First-principles data

Within r²SCAN, rhombohedral Hf₂MnCo₃ (R-3m) (remark: doubtful) is found to have a unit cell volume (hexagonal axes, 18 atoms) of 252.9 Å³.
hexagonal KNaS (P6₃/mmc) was studied in MACE-MPA-0 (machine-learned potential), where its unit cell volume (6 atoms) equals 158.2 Å³.